Computed values

fluorite-type AuIn2 ((111) biaxial strain, ε = +3%) was studied in DFT-PBE, where its density of states within about 0.2 eV of the Fermi level equals 0.369 states/eV per atom, its mean Fermi velocity equals 11.14 10⁵ m/s and its mean in-plane stress, positive in tension equals 2.622 GPa.